PtTe2/Ge(110) metal-semiconductor junction; r²SCAN with HSE06 band edges (remark: this method failed its lab check); barrier height Φ_Bn 0.52 eV; barrier height Φ_Bp 0.14 eV